r2SCAN run on PbGe3 (space group R3m) finished: cell volume V (hexagonal axes) = 653.6 Å³, number of atoms in the cell = 24
PBEsol run on Nb₃CoAl₃Si₂ (space group P6̄2m, #189) finished: cell volume V (9 atoms) = 130.1 Å³
r²SCAN+rVV10 run on Mn₃Te₄ (space group R3̄m, #166) finished: cell volume V (hexagonal axes) = 542.4 Å³, number of formula units Z = 3
r2SCAN run on MgInSiN₃ (space group P6₁, #169) finished: cell volume V = 432.7 Å³, number of formula units Z = 6
vdW-DF-cx run on CsSc(SeO₃)₂ (space group Pnma, #62) finished: cell volume V = 680.0 Å³, number of formula units Z = 4
SOGGA11 run on Ni3Ga (space group I4/mmm) finished: cell volume V = 98.66 Å³, number of formula units Z = 2
r2SCAN run on CsPb₂Ta₃O₁₀ (space group Amm2, #38) finished: cell volume V (32 atoms) = 486.7 Å³
LDA run on C₁₈H₁₀Br₂N₂O₄ (space group P2₁/c, #14) finished: cell volume V = 752.2 Å³, number of atoms in the cell = 72, volume per atom = 10.45 Å³
r2SCAN run on Cu₂Hf₂O₅ (space group C2/c, #15) finished: cell volume V (Z = 16) = 1925 Å³
LDA run on MgScNO (space group P4/mmm, #123) finished: cell volume V (Z = 1) = 40.77 Å³
r2SCAN run on LaAu4Cd2 (space group I4/mmm) finished: cell volume V (Z = 2) = 291.2 Å³, volume per atom = 20.80 Å³
r²SCAN+rVV10 run on PoOBr₂ (space group Cmcm, #63) finished: cell volume V = 424.0 Å³, number of formula units Z = 4, volume per atom = 26.50 Å³
SevenNet-l3i5 (machine-learned potential) run on SrLaAlO₄ (space group I4mm, #107) finished: cell volume V (14 atoms) = 181.1 Å³
RPBE run on Mg₂ZnCd₃SSe₅ (space group P3m1, #156) finished: cell volume V = 343.5 Å³, number of atoms in the cell = 12
LDA run on Al₄BNSb₄ (space group R3m, #160) finished: cell volume V (hexagonal axes) = 663.1 Å³, number of formula units Z = 3
revPBE run on fcc Al finished: cell volume V (4 atoms) = 66.99 Å³
r2SCAN run on Ta₂TiC₃ (space group P3̄m1, #164) finished: cell volume V = 64.98 Å³, number of formula units Z = 1, volume per atom = 10.83 Å³
HISS+SOC run on In₃AlP₄ (space group P3m1, #156) finished: cell volume V (8 atoms) = 191.3 Å³
r2SCAN run on EuCuP (space group I4₁md, #109) finished: cell volume V = 231.5 Å³, number of formula units Z = 4
PBEsol run on rock-salt InN (space group Fm-3m) finished: cell volume V = 100.8 Å³, number of formula units Z = 4
PBEsol run on TaNi (space group P4/nmm, #129) finished: cell volume V (Z = 2) = 56.28 Å³
vdW-DF2 run on Sc₂S (space group P4/nmm, #129) finished: cell volume V = 129.0 Å³, number of atoms in the cell = 6, volume per atom = 21.49 Å³
PBEsol run on Cs₂SeBr₆ (space group Fm3̄m, #225) finished: cell volume V = 1217 Å³, number of formula units Z = 4
r2SCAN run on BaGe₂ (space group P4₃32, #212) finished: cell volume V (Z = 4) = 334.9 Å³, volume per atom = 27.91 Å³
HSE06 run on BiMnO3 (space group Pnma) finished: cell volume V = 243.0 Å³, number of formula units Z = 4
r2SCAN run on SrZnPuO₅ (space group C2/c, #15) finished: cell volume V (Z = 4) = 487.4 Å³
LDA run on TaMoC (space group C2/m, #12) finished: cell volume V (Z = 4) = 152.5 Å³, volume per atom = 12.71 Å³
vdW-DF2 run on Sc₄PtNi₂Sn (space group R3̄m, #166) finished: cell volume V (hexagonal axes) = 459.4 Å³, number of formula units Z = 3, volume per atom = 19.14 Å³
r²SCAN+U run on CuNiTeO₆ (space group P4₂nm, #102) finished: cell volume V (Z = 2) = 183.2 Å³
r2SCAN run on MgLaPd₂Si (space group I4̄m2, #119) finished: cell volume V (Z = 2) = 198.0 Å³
r²SCAN+rVV10 run on SbPO₄ (space group P4/nmm, #129) finished: cell volume V = 166.7 Å³, number of atoms in the cell = 12
rev-vdW-DF2 run on PbLuAuSe₃ (space group Cmcm, #63) finished: cell volume V (Z = 4) = 582.2 Å³, volume per atom = 24.26 Å³